[DFT-r2SCAN] Zr4SnGe (P4/mcc): energy above hull (E_hull) = 56 meV atom⁻¹, cohesive energy (E_coh) = 5.63 eV atom⁻¹, electronic density of states at the Fermi level N(E_F) = 0.48 per eV per atom, Sommerfeld constant without mass enhancement = 6.72 mJ/(mol K²), ρ = 7.17 g/cc, formation enthalpy with spin-orbit coupling = -0.646 eV atom⁻¹
[DFT-r2SCAN] NpAm2O6 (P-3m1): energy above hull (E_hull) = 10 meV atom⁻¹, cohesive energy (E_coh) = 6.20 eV atom⁻¹, electronic density of states at the Fermi level N(E_F) = 0.70 per eV per atom, Sommerfeld constant without mass enhancement = 14.85 mJ/(mol K²), ρ = 11.57 g/cc, formation enthalpy with spin-orbit coupling = -3.395 eV atom⁻¹
[DFT-r2SCAN] ScRh2Ga (Fm-3m): energy above hull (E_hull) = 0.0 meV atom⁻¹, cohesive energy (E_coh) = 5.47 eV atom⁻¹, electronic density of states at the Fermi level N(E_F) = 0.13 per eV per atom, Sommerfeld constant without mass enhancement = 1.20 mJ/(mol K²), ρ = 9.00 g/cc
[DFT-r2SCAN] AuSb (Cm): energy above hull (E_hull) = 39 meV atom⁻¹, cohesive energy (E_coh) = 2.99 eV atom⁻¹, electronic density of states at the Fermi level N(E_F) = 0.34 per eV per atom, Sommerfeld constant without mass enhancement = 1.60 mJ/(mol K²), ρ = 11.27 g/cc, formation enthalpy with spin-orbit coupling = -0.007 eV atom⁻¹
[DFT-r2SCAN] Hf2Ti5In5 (C2/m): energy above hull (E_hull) = 43 meV atom⁻¹, cohesive energy (E_coh) = 4.22 eV atom⁻¹, electronic density of states at the Fermi level N(E_F) = 0.50 per eV per atom, Sommerfeld constant without mass enhancement = 14.0 mJ/(mol K²), ρ = 8.20 g/cc, formation enthalpy with spin-orbit coupling = -0.208 eV atom⁻¹
[DFT-r2SCAN] Ti3RhN (Pm-3m): energy above hull (E_hull) = 79 meV atom⁻¹, cohesive energy (E_coh) = 5.98 eV atom⁻¹, electronic density of states at the Fermi level N(E_F) = 0.66 per eV per atom, Sommerfeld constant without mass enhancement = 7.75 mJ/(mol K²), ρ = 6.41 g/cc
[DFT-r2SCAN] Hf4C3N (Pm-3m): energy above hull (E_hull) = 2 meV atom⁻¹, cohesive energy (E_coh) = 7.98 eV atom⁻¹, electronic density of states at the Fermi level N(E_F) = 0.16 per eV per atom, Sommerfeld constant without mass enhancement = 3.04 mJ/(mol K²), ρ = 12.93 g/cc, formation enthalpy with spin-orbit coupling = -1.345 eV atom⁻¹
[DFT-r2SCAN] HfAlSi (Cmcm): energy above hull (E_hull) = 88 meV atom⁻¹, cohesive energy (E_coh) = 5.36 eV atom⁻¹, electronic density of states at the Fermi level N(E_F) = 0.40 per eV per atom, Sommerfeld constant without mass enhancement = 2.85 mJ/(mol K²), ρ = 7.65 g/cc, formation enthalpy with spin-orbit coupling = -0.490 eV atom⁻¹
[DFT-r2SCAN] silicon-III (Si): energy above hull (E_hull) = 186 meV atom⁻¹, cohesive energy (E_coh) = 4.48 eV atom⁻¹, electronic density of states at the Fermi level N(E_F) = 0.04 per eV per atom, Sommerfeld constant without mass enhancement = 0.09 mJ/(mol K²), ρ = 2.54 g/cc [experiment: density = 2.559 g/cm³ (Si-III (gamma), cubic, metastable, after pressure release); Si (Fd-3m): Sommerfeld coefficient = 0.02102 mJ/(mol K²) (inhomogeneous doped ingot, impurity content unknown, before irradiation, low-temperature calorimetry); Si (diamond, Fd-3m): cohesive energy = 4.66 eV per atom (0 K)]
[DFT-r2SCAN] TiPd12In3 (P4/mmm): energy above hull (E_hull) = 16 meV atom⁻¹, cohesive energy (E_coh) = 4.35 eV atom⁻¹, electronic density of states at the Fermi level N(E_F) = 0.60 per eV per atom, Sommerfeld constant without mass enhancement = 22.7 mJ/(mol K²), ρ = 11.05 g/cc
[r2SCAN+rVV10] AgSb3 (R-3m): energy above hull (E_hull) = 110 meV atom⁻¹, cohesive energy (E_coh) = 2.78 eV atom⁻¹, electronic density of states at the Fermi level N(E_F) = 0.48 per eV per atom, Sommerfeld constant without mass enhancement = 4.52 mJ/(mol K²), ρ = 7.59 g/cc, formation enthalpy with spin-orbit coupling = 0.110 eV atom⁻¹
[DFT-r2SCAN] Ti2VGe2 (P4/mbm): energy above hull (E_hull) = 71 meV atom⁻¹, cohesive energy (E_coh) = 4.97 eV atom⁻¹, electronic density of states at the Fermi level N(E_F) = 0.51 per eV per atom, Sommerfeld constant without mass enhancement = 6.00 mJ/(mol K²), ρ = 6.29 g/cc